Simulation summary

Within PBEsol, artroeite (H2PbAlO2F3) is found to have a unit cell volume of 197.3 Å³ and a number of atoms in the cell of 18.
Within r2SCAN, Al3BNP3 (space group Cm) is found to have a unit cell volume of 250.1 Å³, a number of atoms in the cell of 16 and a volume per atom of 15.63 Å³.
Within r2SCAN, Ti5NbZn6 (space group Immm) is found to have a unit cell volume (Z = 2) of 369.4 Å³.
Within r2SCAN, hatchite (TlAgPbAs2S5) is found to have a unit cell volume (Z = 2) of 496.2 Å³.
Pd3Al (space group Fm-3m) was studied in r2SCAN, where its unit cell volume equals 234.2 Å³ and its number of atoms in the cell equals 16.
Within PET-OMat-S (machine-learned potential), FePtPdNi (space group Cmmm) is found to have a unit cell volume of 218.1 Å³, a number of atoms in the cell of 16 and a volume per atom of 13.63 Å³.
Within r2SCAN, Sc9Ta3Mo8Ge4Si12 (space group Pm) is found to have a unit cell volume (Z = 1) of 585.0 Å³.
Cd2SeS (space group Pna21) was studied in HSE06, where its unit cell volume equals 434.6 Å³, its number of formula units Z equals 4 and its volume per atom equals 27.16 Å³.
InGa3N3Sb (space group P3m1) was studied in r2SCAN, where its unit cell volume (8 atoms) equals 135.1 Å³.
TiW2Mo2C5 (space group P3m1) was studied in OFR2, where its unit cell volume equals 104.2 Å³, its number of formula units Z equals 1 and its volume per atom equals 10.42 Å³.
Within r2SCAN, Cu4InGaAl2S8 (space group Amm2) is found to have a unit cell volume (32 atoms) of 609.4 Å³.
InNbO4 (space group P-4m2) was studied in PBEsol, where its unit cell volume equals 66.92 Å³ and its number of formula units Z equals 1.